First-principles data

Compound	Space group	Functional	μ₀M_spin [T]
Ca2Ni16Ga	R3m	r²SCAN + spin-orbit coupling	0.41
Li4CrO4	Cmcm	r²SCAN + spin-orbit coupling	0.27
MnH2I2	C2/m	r²SCAN + spin-orbit coupling	0.44